| Crystal | Space group | Case | Theory | Remark | Magnetization M [Bohr magnetons per atom] |
|---|---|---|---|---|---|
| EuSc₃S₆ | P2₁/m | - | r2SCAN meta-GGA | - | 0.0 |
| Pu(TeO₃)₂ | P2₁/c | - | r²SCAN+U | - | 0.4 |
| Pt₅Ni₃ | R-3m | - | BEEF-vdW | - | 0.5 |
| Gd2Te5 | Cmcm | - | r²SCAN+rVV10 | the magnetic order is undecided | 0.0 |
| Tl2ReCl4F2 | C2/m | - | r²SCAN+rVV10 | - | 0.0 |
| In₂IrO₅ | P2₁/c | - | r2SCAN meta-GGA | the magnetic order is undecided | 0.1 |
| LaTi2FeN | P4/mmm | at 3 GPa | DFT (PBEsol) | - | 0.3 |
| Y₂Sc | C2/m | - | r2SCAN meta-GGA | - | 0.0 |
| Bi₃InTe₆ | R3m | - | rev-vdW-DF2 | - | 0.0 |
| Tl₂PuSnSe₄ | P2/m | - | r²SCAN+rVV10 | - | 0.0 |
| Ni₂CrSnO₆ | R3 | - | r²SCAN+U | - | 0.6 |
| TaMnPd6 | P4/mmm | - | r2SCAN meta-GGA | - | 0.6 |
| ScHfN₂ | P6₃/mmc | - | r2SCAN meta-GGA | - | 0.0 |
| Sr₃PtTe₄ | Pmma | - | r2SCAN meta-GGA | - | 0.0 |
| BaBiSnF₇ | P2₁2₁2₁ | - | r²SCAN+rVV10 | - | 0.0 |
| YbCoGaO₄ | R3m | - | r²SCAN+U | - | 0.0 |
| MgVO₃ | Cmcm | (100) biaxial strain, ε = +1.6% | DFT (PBEsol) | - | 0.2 |
| Sr₂SnGeO₆ | I4/m | - | r2SCAN meta-GGA | - | 0.0 |
| MgCdGe₂N₄ | Pc | - | HSE06 hybrid DFT | - | 0.0 |
| YbRe₂ | P6₃/mmc | - | r2SCAN meta-GGA | - | 0.0 |
| TaVP₄ | C2/m | - | r2SCAN meta-GGA | - | 0.0 |
| Ni₄Au₃ | I4/mmm | - | DFT (PBEsol) | - | 0.3 |
| Al15Sn8NbO32 | P1 | - | r2SCAN meta-GGA | - | 0.0 |
| SrTcCl₆ | R-3 | - | r²SCAN+rVV10 | - | 0.0 |